Simulation summary

Calculations on Ta2Co2Mg2O9 (P-3c1, trigonal) with PBE+U (remark: another spin order may be lower) yield a total spin moment of 6.0 μB per formula unit.
Calculations on Cr3O5 (C2/c) with r2SCAN+U yield a total spin moment of 8.0 μB per formula unit.